First-principles data

GGA-PBEsol gives LaIr$_{4}$B$_{4}$ in P4$_{2}$/n, #86 a volume of the unit cell (18 atoms) of 231.8 Å³.
optB88-vdW gives Na$_{6}$GeTe in P$\bar{6}$m2, #187 a unit cell volume (8 atoms) of 234.3 Å³.
r2SCANh predicts that NaBa$_{2}$VO$_{5}$ in P2$_{1}$/m, #11 has a conventional cell volume (Z = 2) of 297.2 Å³.
GGA-PBE predicts that GeSi7 in P-43m has a cell volume V of 166.4 Å³ and a number of formula units Z of 1.
SOGGA predicts that PtPd$_{2}$Tl in P4/mmm, #123 has a unit cell volume (4 atoms) of 64.08 Å³.
r2SCAN+rVV10 predicts that PbMgTi$_{2}$O$_{6}$ in R$\bar{3}$, #148 has a unit-cell volume (hexagonal axes, 60 atoms) of 767.4 Å³ and a volume per atom of 12.79 Å³.
r2SCAN meta-GGA predicts that LiCoTe in F-43m has a unit cell volume (12 atoms) of 241.7 Å³.
r2SCAN meta-GGA predicts that La$_{4}$Sn$_{2}$Si in C2/m, #12 has a conventional cell volume of 452.1 Å³ and a number of atoms in the cell of 14.
HSE06 hybrid DFT gives CsRbSc$_{2}$S$_{4}$ in Pm, #6 a cell volume (8 atoms) of 201.6 Å³.
Stillinger-Weber (force field) predicts that Cd3ZnSeTe3 in R3m has a volume of the conventional unit cell (hexagonal axes, 24 atoms) of 742.4 Å³.
GGA-PBE gives iron oxyfluoride (FeOF) in Pmn2$_{1}$, #31 a cell volume of 70.38 Å³ and a number of atoms in the cell of 6.
r2SCAN+U predicts that Mg2Ni2RhO6 in C2/m has a conventional cell volume of 220.0 Å³, a number of formula units Z of 2 and a volume per atom of 10.00 Å³.
r2SCAN meta-GGA predicts that ZnGaAlS$_{2}$O$_{2}$ in C2, #5 has a unit cell volume of 229.8 Å³ and a number of formula units Z of 2.
BLYP gives MgZn4S5 in R3m a cell volume (hexagonal axes, 30 atoms) of 664.6 Å³.
DFT-LDA predicts that In$_{3}$PAs$_{2}$ in I$\bar{4}$m2, #119 has a volume of the unit cell (12 atoms) of 320.4 Å³.
GGA-PBEsol gives monoclinic zirconium dioxide in P2$_{1}$/c, #14 a volume of the unit cell (12 atoms) of 139.5 Å³ and a volume per atom of 11.63 Å³.